First-principles data

B3PAsSb in P3m1 by MS-B86bl → unit cell volume (6 atoms) 87.67 Å³
Mn-V-Fe-Al compound Mn8V3FeAl4 in Pm-3m by PET-OMat-S (machine-learned potential) → unit cell volume 195.7 Å³, number of atoms in the cell 16
Ac3Ni2ScO9 in P-3m1 by r2SCAN+U → unit cell volume 186.4 Å³, number of formula units Z 1
yttrium scandium nitride YSc4N5 in Immm by PET-OMat-S (machine-learned potential) → unit cell volume (Z = 2) 243.8 Å³, volume per atom 12.19 Å³